Calculations on Zr4Fe2In5 (P2/m) with r2SCAN + SOC yield a μ_orb of Fe (spins ∥ b) of 0.037 μB.

Calculations on Ni₁₅Zn₂Zr₂ (R3̄m) with r2SCAN + SOC yield a μ_orb of Zr (spins ∥ c) of -0.004 μB.

Calculations on FeCo (Imma) with r2SCAN + SOC yield an orbital moment of Co for a-axis magnetisation of 0.065 μB and a μ_orb of Co (spins ∥ b) of 0.064 μB.

Calculations on Al₄CaV₂ (I4/mmm) with r2SCAN + SOC yield a μ_orb of V (spins ∥ c) of -0.018 μB and an orbital moment of V for a-axis magnetisation of -0.017 μB.

Calculations on Ti2VCo3 (P-3m1) with r2SCAN + SOC yield a μ_orb of Ti (spins ∥ c) of -0.011 μB, a μ_orb of V (spins ∥ c) of -0.006 μB and an orbital moment of Ti for a-axis magnetisation of -0.010 μB.

With r2SCAN + SOC, we obtain for CoNiRuW (Pmmm) a μ_orb of W (spins ∥ c) of -0.006 μB, a μ_orb of Co (spins ∥ c) of 0.067 μB and a μ_orb of Co (spins ∥ b) of 0.092 μB.

With r2SCAN + SOC, we obtain for CrSBr (Pmmn) an orbital moment of Cr for a-axis magnetisation of -0.011 μB.

Calculations on AsNiV₆ (Pm3̄) with r2SCAN + SOC yield an orbital moment of V for a-axis magnetisation of -0.004 μB and an orbital moment of Ni for a-axis magnetisation of 0.028 μB.

Calculations on GeMn₇N₂ (P4/mmm) with r2SCAN + SOC yield a μ_orb of N (spins ∥ c) of -0.002 μB and an orbital moment of N for a-axis magnetisation of 0.000 μB.

With r2SCAN + SOC, we obtain for B₃Fe₁₀Zr (Fm3̄m) an orbital moment of Zr for a-axis magnetisation of -0.011 μB.

With r2SCAN + SOC, we obtain for CoMnTe (Cmcm) an orbital moment of Co for a-axis magnetisation of 0.036 μB.

Calculations on CoCuInTi (F4̄3m) with r2SCAN + SOC yield a μ_orb of Co (spins ∥ [1 1̄ 1]) of 0.057 μB, a μ_orb of Ti (spins ∥ [110]) of -0.001 μB and a μ_orb of Co (spins ∥ [110]) of 0.060 μB.

Calculations on Ni₄Si₄V₃ (Immm) with r2SCAN + SOC yield a μ_orb of Ni (spins ∥ b) of 0.006 μB.

With r2SCAN + SOC, we obtain for Al₃Fe₅ (Im3̄m) an orbital moment of Al for a-axis magnetisation of 0.003 μB.

Calculations on WFeSi (Pnma) with r2SCAN + SOC yield a μ_orb of Fe (spins ∥ b) of 0.117 μB and an orbital moment of Fe for a-axis magnetisation of 0.081 μB.

With r2SCAN + SOC, we obtain for CuGeMgO₄ (Imma) a μ_orb of Cu (spins ∥ b) of 0.025 μB and an orbital moment of Cu for a-axis magnetisation of 0.028 μB.

Calculations on C₂FeSc (Amm2) with r2SCAN + SOC yield an orbital moment of Sc for a-axis magnetisation of 0.000 μB.

With r2SCAN + SOC, we obtain for Co₂MnV (Fm3̄m) an orbital moment of V for a-axis magnetisation of -0.005 μB, an orbital moment of Mn for a-axis magnetisation of 0.009 μB and an orbital moment of Co for a-axis magnetisation of 0.040 μB.

With r2SCAN + SOC, we obtain for Cu₄NiS₄ (I4̄2m) a μ_orb of Ni (spins ∥ c) of 0.085 μB and an orbital moment of Ni for a-axis magnetisation of 0.088 μB.

Calculations on AuFe₂Pd₆ (C2/m) with r2SCAN + SOC yield a μ_orb of Au (spins ∥ b) of 0.025 μB.

With r2SCAN + SOC, we obtain for CoMnSi₂ (P2₁) a μ_orb of Co (spins ∥ b) of 0.018 μB.

Calculations on Fe₃Hf₄Pd (Pmmm) with r2SCAN + SOC yield a μ_orb of Pd (spins ∥ c) of 0.007 μB and an orbital moment of Pd for a-axis magnetisation of 0.015 μB.

Calculations on CrIn₅Zr (P4/mmm) with r2SCAN + SOC yield a μ_orb of Cr (spins ∥ c) of -0.033 μB.

Calculations on AlFe₂Hf₂ (Cmmm) with r2SCAN + SOC yield a μ_orb of Fe (spins ∥ c) of 0.048 μB and an orbital moment of Fe for a-axis magnetisation of 0.048 μB.